Computed values

With DFT (r2SCAN), we obtain for BiPd₂Y₂ [P4/mbm, no. 127] an electric field gradient V_zz at Bi of 6.48 ×10²¹ V/m², a η of the EFG at Bi of 0.00, an absolute value of the nuclear quadrupole coupling constant of bismuth of 66.2 MHz and a highest NQR transition frequency for Bi of 11.0 MHz.

Calculations on CoPt [Cmcm, no. 63] with DFT (r2SCAN) yield an electric field gradient V_zz at Co of 2.71 ×10²¹ V/m², an absolute value of the nuclear quadrupole coupling constant of cobalt of 27.6 MHz and a highest NQR transition frequency for Co of 5.52 MHz.

With r2SCAN+U, we obtain for CrCsF₆Ti [C2, no. 5] an electric field gradient V_zz at Cr of -5.43 ×10²¹ V/m², a η of the EFG at Cr of 0.03, an absolute value of the nuclear quadrupole coupling constant of chromium of 19.7 MHz, a highest NQR transition frequency for Cr of 9.85 MHz, an electric field gradient V_zz at Ti of 3.46 ×10²¹ V/m² and a η of the EFG at Ti of 0.22.

With r2SCAN+U, we obtain for h-BLiMnO₃ an electric field gradient V_zz at Li of -0.059 ×10²¹ V/m², a η of the EFG at Li of 0.69, an absolute value of the nuclear quadrupole coupling constant of lithium of 0.057 MHz, a highest NQR transition frequency for Li of 0.031 MHz, an electric field gradient V_zz at Mn of -2.14 ×10²¹ V/m² and a η of the EFG at Mn of 0.67.

With DFT (r2SCAN), we obtain for AlCaZn [Imm2, no. 44] an electric field gradient V_zz at Zn of 6.96 ×10²¹ V/m², a η of the EFG at Zn of 0.12, an absolute value of the nuclear quadrupole coupling constant of zinc of 20.5 MHz, a highest NQR transition frequency for Zn of 6.14 MHz, an electric field gradient V_zz at Al of 1.42 ×10²¹ V/m² and a η of the EFG at Al of 0.07.

Calculations on BaGaMg₄ [Pmma, no. 51] with DFT (r2SCAN) yield an electric field gradient V_zz at Ba of 5.95 ×10²¹ V/m², a η of the EFG at Ba of 0.35, an absolute value of the nuclear quadrupole coupling constant of barium of 33.9 MHz, a highest NQR transition frequency for Ba of 17.3 MHz, an electric field gradient V_zz at Ga of -3.71 ×10²¹ V/m² and a η of the EFG at Ga of 0.20.

Calculations on CuLi₃Mg₄ [P4/mmm, no. 123] with DFT (r2SCAN) yield an electric field gradient V_zz at Cu of 0.20 ×10²¹ V/m², a η of the EFG at Cu of 0.00, an absolute value of the nuclear quadrupole coupling constant of copper of 1.04 MHz and a highest NQR transition frequency for Cu of 0.521 MHz.

With DFT (r2SCAN), we obtain for C₂Hf₃NbSn₂ [P3m1, no. 156] an electric field gradient V_zz at Nb of 0.69 ×10²¹ V/m², a η of the EFG at Nb of 0.00, an absolute value of the nuclear quadrupole coupling constant of niobium of 5.36 MHz and a highest NQR transition frequency for Nb of 0.893 MHz.

Calculations on LaVSe4 [P-1] with r2SCAN+rVV10 yield an electric field gradient V_zz at La of 6.48 ×10²¹ V/m², a η of the EFG at La of 0.18, an absolute value of the nuclear quadrupole coupling constant of lanthanum of 32.3 MHz, a highest NQR transition frequency for La of 6.89 MHz, an electric field gradient V_zz at V of -2.48 ×10²¹ V/m² and a η of the EFG at V of 0.45.

Calculations on BiMnRb [P4/nmm, no. 129] with r2SCAN+rVV10 yield an electric field gradient V_zz at Rb of 0.52 ×10²¹ V/m², a η of the EFG at Rb of 0.00, an absolute value of the nuclear quadrupole coupling constant of rubidium of 1.66 MHz, a highest NQR transition frequency for Rb of 0.832 MHz, an electric field gradient V_zz at Mn of 1.31 ×10²¹ V/m² and a η of the EFG at Mn of 0.00.

Calculations on Ag₃CsF₁₂Na₄ [Im-3, no. 204] with DFT (r2SCAN) yield an electric field gradient V_zz at Cs of 0.00 ×10²¹ V/m², an electric field gradient V_zz at Na of 0.64 ×10²¹ V/m², a η of the EFG at Na of 0.00, an absolute value of the nuclear quadrupole coupling constant of sodium of 1.61 MHz, a highest NQR transition frequency for Na of 0.803 MHz and an electric field gradient V_zz at Ag of -9.97 ×10²¹ V/m².

With DFT (r2SCAN), we obtain for BaGaMg₂Ni [P4/mmm, no. 123] an electric field gradient V_zz at Ga of -14.4 ×10²¹ V/m², a η of the EFG at Ga of 0.00, an absolute value of the nuclear quadrupole coupling constant of gallium of 59.6 MHz and a highest NQR transition frequency for Ga of 29.8 MHz.

Calculations on Ag₁₄GeZn [Amm2, no. 38] with DFT (r2SCAN) yield an electric field gradient V_zz at Zn of 1.28 ×10²¹ V/m², a η of the EFG at Zn of 0.24, an absolute value of the nuclear quadrupole coupling constant of zinc of 3.77 MHz and a highest NQR transition frequency for Zn of 1.12 MHz.

With DFT (r2SCAN), we obtain for InNTiY₂ [P4/mmm, no. 123] an electric field gradient V_zz at Y of -8.91 ×10²¹ V/m², a η of the EFG at Y of 0.36, an electric field gradient V_zz at Ti of -10.8 ×10²¹ V/m², a η of the EFG at Ti of 0.00, an absolute value of the nuclear quadrupole coupling constant of titanium of 64.2 MHz and a highest NQR transition frequency for Ti of 13.8 MHz.

With r2SCAN+rVV10, we obtain for BaBiFTe₂ [P4/nmm, no. 129] an electric field gradient V_zz at Ba of 6.03 ×10²¹ V/m², a η of the EFG at Ba of 0.00, an absolute value of the nuclear quadrupole coupling constant of barium of 34.4 MHz, a highest NQR transition frequency for Ba of 17.2 MHz, an electric field gradient V_zz at Bi of -33.4 ×10²¹ V/m² and a η of the EFG at Bi of 0.00.

Calculations on BaFIO₃ [P2₁/c, no. 14] with r2SCAN+rVV10 yield an electric field gradient V_zz at Ba of -5.36 ×10²¹ V/m², a η of the EFG at Ba of 0.64, an absolute value of the nuclear quadrupole coupling constant of barium of 30.6 MHz, a highest NQR transition frequency for Ba of 16.3 MHz, an electric field gradient V_zz at I of -55.9 ×10²¹ V/m² and a η of the EFG at I of 0.06.

With DFT (r2SCAN), we obtain for Gd4B4O11F2 [C2/c] an electric field gradient V_zz at F of -2.55 ×10²¹ V/m² and a η of the EFG at F of 0.61.

With DFT (r2SCAN), we obtain for Fe₃Pt₄Zn [Pmmm, no. 47] an electric field gradient V_zz at Zn of -1.09 ×10²¹ V/m², a η of the EFG at Zn of 0.30, an absolute value of the nuclear quadrupole coupling constant of zinc of 3.22 MHz and a highest NQR transition frequency for Zn of 0.949 MHz.

Calculations on Hf6InGa [P4/mmm] with DFT (r2SCAN) yield an electric field gradient V_zz at In of 0.75 ×10²¹ V/m², a η of the EFG at In of 0.00, an absolute value of the nuclear quadrupole coupling constant of indium of 14.0 MHz, a highest NQR transition frequency for In of 2.34 MHz, an electric field gradient V_zz at Ga of -0.60 ×10²¹ V/m² and a η of the EFG at Ga of 0.00.

With r2SCAN+rVV10, we obtain for C17H17BrO3 [P-1] an electric field gradient V_zz at Br of 71.8 ×10²¹ V/m², a η of the EFG at Br of 0.08, an absolute value of the nuclear quadrupole coupling constant of bromine of 536 MHz and a highest NQR transition frequency for Br of 268 MHz.

With r2SCAN+rVV10, we obtain for AuBaF [Cmcm, no. 63] an electric field gradient V_zz at Ba of 3.03 ×10²¹ V/m², a η of the EFG at Ba of 0.98, an absolute value of the nuclear quadrupole coupling constant of barium of 17.3 MHz, a highest NQR transition frequency for Ba of 9.92 MHz, an electric field gradient V_zz at F of 0.42 ×10²¹ V/m² and a η of the EFG at F of 0.57.

With r2SCAN+rVV10, we obtain for AgCsI₃K [P2₁/m, no. 11] an electric field gradient V_zz at Cs of -3.44 ×10²¹ V/m², a η of the EFG at Cs of 0.79, an absolute value of the nuclear quadrupole coupling constant of cesium of 0.285 MHz, a highest NQR transition frequency for Cs of 0.057 MHz, an electric field gradient V_zz at K of -0.29 ×10²¹ V/m² and a η of the EFG at K of 0.66.

With DFT (r2SCAN), we obtain for YRu2IrB [P4/mmm] an electric field gradient V_zz at Y of 1.51 ×10²¹ V/m², a η of the EFG at Y of 0.00, an electric field gradient V_zz at Ru of -10.2 ×10²¹ V/m², an absolute value of the nuclear quadrupole coupling constant of ruthenium of 113 MHz and a highest NQR transition frequency for Ru of 33.9 MHz.

With DFT (r2SCAN), we obtain for Co₃GaLa₂ [Fmmm, no. 69] an electric field gradient V_zz at Ga of 7.09 ×10²¹ V/m², a η of the EFG at Ga of 0.12, an absolute value of the nuclear quadrupole coupling constant of gallium of 29.3 MHz and a highest NQR transition frequency for Ga of 14.7 MHz.

Calculations on Cs₂NaSb₂Sn [Ibam, no. 72] with r2SCAN+rVV10 yield an electric field gradient V_zz at Cs of -2.13 ×10²¹ V/m², a η of the EFG at Cs of 0.65, an absolute value of the nuclear quadrupole coupling constant of cesium of 0.177 MHz, a highest NQR transition frequency for Cs of 0.036 MHz, an electric field gradient V_zz at Na of 0.59 ×10²¹ V/m² and a η of the EFG at Na of 0.17.

Calculations on Ga₃NiRu₂Zr₃ [P-62m, no. 189] with DFT (r2SCAN) yield an electric field gradient V_zz at Ga of 3.33 ×10²¹ V/m², a η of the EFG at Ga of 0.42, an absolute value of the nuclear quadrupole coupling constant of gallium of 13.8 MHz and a highest NQR transition frequency for Ga of 7.08 MHz.

Calculations on Fe2Pd8Ag [C2/m] with DFT (r2SCAN) yield an electric field gradient V_zz at Fe of -1.78 ×10²¹ V/m², a η of the EFG at Fe of 0.06, an electric field gradient V_zz at Ag of -1.38 ×10²¹ V/m² and a η of the EFG at Ag of 0.46.

With DFT (r2SCAN), we obtain for Zn₃Zr₂ [P4/mbm, no. 127] an electric field gradient V_zz at Zr of -9.68 ×10²¹ V/m², a η of the EFG at Zr of 0.31, an absolute value of the nuclear quadrupole coupling constant of zirconium of 41.2 MHz and a highest NQR transition frequency for Zr of 12.1 MHz.

With r2SCAN+U, we obtain for F₂Li₂MnO₈P₂V [P-1, no. 2] an electric field gradient V_zz at P of 0.82 ×10²¹ V/m², a η of the EFG at P of 0.59, an electric field gradient V_zz at F of 6.33 ×10²¹ V/m² and a η of the EFG at F of 0.51.

With r2SCAN+rVV10, we obtain for In₃SnTe₄ [I4/mmm, no. 139] an electric field gradient V_zz at Sn of -1.10 ×10²¹ V/m² and a η of the EFG at Sn of 0.00.

Calculations on ScFe2Si2 [Pbcm] with DFT (r2SCAN) yield an electric field gradient V_zz at Sc of 1.93 ×10²¹ V/m², a η of the EFG at Sc of 0.17, an absolute value of the nuclear quadrupole coupling constant of scandium of 10.3 MHz and a highest NQR transition frequency for Sc of 2.19 MHz.

Calculations on InMn₂Zr₂ [Cmmm, no. 65] with DFT (r2SCAN) yield an electric field gradient V_zz at Zr of -3.01 ×10²¹ V/m², a η of the EFG at Zr of 0.32, an absolute value of the nuclear quadrupole coupling constant of zirconium of 12.8 MHz, a highest NQR transition frequency for Zr of 3.76 MHz, an electric field gradient V_zz at Mn of 3.52 ×10²¹ V/m² and a η of the EFG at Mn of 0.91.